Calculated properties

monoclinic Na<sub>4</sub>BeH<sub>6</sub> in No. 9 by r2SCAN meta-GGA => calculated energy gap 4.75 eV
orthorhombic Rb<sub>2</sub>CoAuO<sub>4</sub> in No. 38 by HSE06 hybrid DFT => calculated energy gap 3.92 eV
rhombohedral Ga<sub>4</sub>Al<sub>3</sub>Sb<sub>7</sub> in No. 160 by TM => calculated energy gap 0.61 eV
tetragonal Tl<sub>3</sub>MnBr<sub>5</sub> in No. 140 by HSE06 hybrid DFT => calculated energy gap 3.57 eV
Ag2GeTeS2 in Imm2 by HSE06 hybrid DFT => calculated energy gap 0.97 eV
hexagonal ordered Sc<sub>0.25</sub>Ga<sub>0.75</sub>N in No. 186 by HSE06 hybrid DFT => calculated energy gap 3.65 eV
CaFe2O4-type BaGd<sub>2</sub>O<sub>4</sub> by HSE06 hybrid DFT => calculated energy gap 4.68 eV
hexagonal Cu<sub>3</sub>Sc<sub>2</sub>InO<sub>6</sub> in No. 193 by HSE06 hybrid DFT => calculated energy gap 3.16 eV
triclinic niobium pentaiodide in No. 2 by vdW-DF-cx => calculated energy gap 0.62 eV [experimental value: NbI5 (phase not stated): band gap 1.0 eV]
NaYO2 in P63/mmc by AM05 => calculated energy gap 4.02 eV
ScAl3N4 in Cm by r2SCAN+rVV10 => calculated energy gap 4.23 eV
monoclinic Ca<sub>2</sub>AgCu<sub>2</sub> in No. 15, (100) surface, 14.2 Å film by r2SCAN meta-GGA => calculated energy gap 0.00 eV
rhombohedral WIr<sub>4</sub> in No. 166 by r2SCAN meta-GGA => calculated energy gap 0.00 eV
rhombohedral MnCo<sub>4</sub>In<sub>3</sub> in No. 166 by HSE06 hybrid DFT => calculated energy gap 0.00 eV
monoclinic KHClI in No. 6 by DD-r2SCANH => calculated energy gap 6.90 eV
orthorhombic RbGdHgSe<sub>3</sub> in No. 63 by HSE06 hybrid DFT => calculated energy gap 2.24 eV